Tl2Ni(H2P2O7)2·2H2O [P-1] by r²SCAN+U+rVV10 -> formation energy -1.75 eV atom⁻¹